| Formula | Symmetry | Method | Remark | Result |
|---|---|---|---|---|
| Mg(OH)2 on Bi2Se3 | - | r2SCAN+rVV10 with HSE06 band edges | unreliable, as it has next to no gap | barrier height for electrons going from Bi₂Se₃ to Mg(OH)₂ 4.25 eV |
| C₈H₈BrNO₂ | #4 | r2SCAN+rVV10 | - | energy above the hull (EAH) 258 meV per atom; E_coh per atom 4.86 eV atom⁻¹; mass density 1.89 g/cc |
| UNa₄O₅ | #87 | DFT (r2SCAN) | - | F_vib(50 K) 53 meV per atom; F_vib(100 K) 52 meV per atom; F_vib(200 K) 41 meV per atom; F_vib(298 K) 22 meV per atom; F_vib(600 K) -76 meV per atom; F_vib(1000 K) -263 meV per atom |
| Sn₂Au₂La | #11 | DFT (r2SCAN) | - | resistivity–mean free path product along the worst axis 26.6 ×10⁻¹⁶ Ω m² |